First-principles data

Within LDA, PdPtSi2 (space group No. 26) is found to have a unit cell volume (Z = 2) of 116.5 Å³. Ta4Re2MoIr (space group No. 47) was studied in PET-OMAD-S (machine-learned potential), where its unit cell volume equals 128.1 Å³ and its number of formula units Z equals 1. Within r2SCAN+U, NaFe3Al6Si6O21(BO3)3F (space group No. 160) is found to have a unit cell volume (hexagonal axes, 150 atoms) of 1572 Å³ and a volume per atom of 10.48 Å³. Within SevenNet-0 (machine-learned potential), BaPtSi (space group P213) is found to have a unit cell volume (12 atoms) of 303.9 Å³ and a volume per atom of 25.33 Å³. MgK2ZnH2F4 (space group No. 139) was studied in GGA-PBEsol, where its unit cell volume equals 261.6 Å³, its number of atoms in the cell equals 20 and its volume per atom equals 13.08 Å³. C18H12As4 (space group No. 2) was studied in rVV10, where its unit cell volume (Z = 1) equals 445.8 Å³. Within r²SCAN, AcNb4O6 (space group No. 123) is found to have a unit cell volume of 142.2 Å³, a number of atoms in the cell of 11 and a volume per atom of 12.93 Å³. MgSbS2Cl (space group No. 12) was studied in PET-OMAD-S (machine-learned potential), where its unit cell volume equals 437.2 Å³ and its number of formula units Z equals 4. Cs2ZrBrI5 (space group No. 107) was studied in GGA-PBE, where its unit cell volume equals 846.9 Å³ and its number of atoms in the cell equals 18. Within GGA-PBEsol, PdNiGa (space group P4/nmm) is found to have a unit cell volume (Z = 2) of 79.10 Å³ and a volume per atom of 13.18 Å³. ordered Mg0.5Cd0.5O (space group No. 123) was studied in GGA-PBE, where its unit cell volume equals 47.71 Å³ and its number of atoms in the cell equals 4. TeSbBr (space group No. 187) was studied in rev-vdW-DF2, where its unit cell volume (6 atoms) equals 174.3 Å³. MnB4 (space group No. 14) was studied in vdW-DF2, where its unit cell volume (Z = 4) equals 150.4 Å³. In5P3As2 (space group No. 44) was studied in r²SCAN, where its unit cell volume equals 536.0 Å³ and its number of formula units Z equals 2. IrNiSi4 (space group No. 166) was studied in PET-OMat-S (machine-learned potential), where its unit cell volume (hexagonal axes, 18 atoms) equals 261.4 Å³. Hg3SiF6 (space group No. 10) was studied in rev-vdW-DF2, where its unit cell volume equals 177.3 Å³ and its number of atoms in the cell equals 10. Within r²SCAN, Zn2In(BO3)Cl2 (space group No. 146) is found to have a unit cell volume (hexagonal axes) of 591.0 Å³, a number of formula units Z of 3 and a volume per atom of 21.89 Å³. Within B3LYP+SOC, LuNbS4 (space group No. 15) is found to have a unit cell volume (Z = 4) of 528.8 Å³ and a volume per atom of 22.04 Å³. Hf4Al2Si3Ge (space group No. 8) was studied in PET-OMAD-S (machine-learned potential), where its unit cell volume (20 atoms) equals 333.3 Å³. Within rigid-ion Morse (force field), ZrSnO4 (space group No. 88) is found to have a unit cell volume of 270.6 Å³, a number of atoms in the cell of 24 and a volume per atom of 11.28 Å³. Within mBEEF, TiNbC (space group No. 8) is found to have a unit cell volume (Z = 6) of 240.2 Å³. TaCu (space group No. 123) was studied in PET-OMat-S (machine-learned potential), where its unit cell volume (2 atoms) equals 30.15 Å³ and its volume per atom equals 15.07 Å³. Hf4P5 (space group I4/m) was studied in PET-MAD-S 1.6 (machine-learned potential), where its unit cell volume equals 345.4 Å³ and its number of formula units Z equals 2. TiPdGe (space group No. 189) was studied in r²SCAN, where its unit cell volume (9 atoms) equals 139.9 Å³. Within r²SCAN, Zr3C2Te (space group No. 194) is found to have a unit cell volume of 196.9 Å³, a number of atoms in the cell of 12 and a volume per atom of 16.41 Å³. Within r2SCAN+rVV10, CsHoS2 (space group No. 140) is found to have a unit cell volume of 506.2 Å³ and a number of atoms in the cell of 16. Within GGA-PBE, WGe (space group No. 198) is found to have a unit cell volume (Z = 4) of 125.3 Å³. AgAl (space group No. 164) was studied in GGA-PBEsol, where its unit cell volume (4 atoms) equals 65.30 Å³. Within PET-OMat-S (machine-learned potential), NbIrZn (space group No. 189) is found to have a unit cell volume (Z = 3) of 140.4 Å³. MgInGaS4 (space group No. 82) was studied in r2SCAN+rVV10, where its unit cell volume equals 323.8 Å³ and its number of formula units Z equals 2. L12 NbCo3 (space group Pm-3m) was studied in LDA, where its unit cell volume (4 atoms) equals 45.14 Å³ and its volume per atom equals 11.28 Å³. Within r2SCAN+rVV10, C2H6TeSBr4 (space group P-1) is found to have a unit cell volume (28 atoms) of 512.7 Å³ and a volume per atom of 18.31 Å³.